First-principles data

When P63/mmc CaIn2P2(0001) on R-3 CrCl3(0001) is calculated with r²SCAN+rVV10, the work per unit area to separate the interface into two free surfaces is 0.67 J/m2 and the shortest distance across the interface is 2.62 Å.

When a Sm(0001)/CaF₂(110) junction is calculated with r²SCAN+rVV10 (remark: this method failed a lab check: work of separation), the work per unit area to separate the interface into two free surfaces is 0.82 J/m2.

We ran r²SCAN+rVV10 on a TiSi₂(111) [Fddd]/AgI(110) junction (remark: this method failed a lab check: work of separation) and found that its work per unit area to separate the interface into two free surfaces is 0.63 J/m2.

We ran r²SCAN+rVV10 on a HfS₃(001)/SiS₂(110) junction and found that its work per unit area to separate the interface into two free surfaces is 0.175 J/m2, its shortest distance across the interface is 3.39 Å and its interface dipole is -0.0215 eV.

We ran r²SCAN+rVV10 on P63/mmc Ti3Al(0001) on Fm-3m ScSb(100) and found that its work per unit area to separate the interface into two free surfaces is 2.43 J/m2, its shortest distance across the interface is 2.70 Å and its contact potential is 0.09 eV.

We ran r²SCAN+rVV10 on a MgPd(110)/NbPd₃(101) junction, lattice match 2 and found that its work per unit area to separate the interface into two free surfaces is 3.22 J/m2, its shortest distance across the interface is 2.41 Å and its contact potential is -0.466 eV.

When a Ca₂PI(0001)/WSe₂(0001) junction is calculated with r²SCAN+rVV10, the work per unit area to separate the interface into two free surfaces is 0.159 J/m2, the shortest distance across the interface is 3.83 Å and the interface dipole is -0.114 eV.

We ran r²SCAN+rVV10 on a HfMo₂(100)/ZrSi₂(010) junction and found that its work per unit area to separate the interface into two free surfaces is 5.17 J/m2, its shortest distance across the interface is 2.43 Å and its contact potential is -1.60 eV.

When I4/mmm La2BiO2(101) on I-42d ZnGeP2(110) is calculated with r²SCAN+rVV10 (remark: this method failed a lab check: work of separation), the work per unit area to separate the interface into two free surfaces is 0.986 J/m2.

When a KHoS₂(101̄4)/PbZrO₃(100) junction is calculated with r²SCAN+rVV10, the work per unit area to separate the interface into two free surfaces is 0.837 J/m2, the shortest distance across the interface is 2.17 Å and the interface dipole is -0.598 eV.

When a LaSn₃(110)/Ca₃WO₆(101̄) junction is calculated with r²SCAN+rVV10 (remark: this method failed a lab check: work of separation), the work per unit area to separate the interface into two free surfaces is 1.10 J/m2.

When P-3m1 TiSe2(0001) on F-43m ZnS(110) is calculated with r²SCAN+rVV10 (remark: this method failed a lab check: work of separation), the work per unit area to separate the interface into two free surfaces is 0.24 J/m2.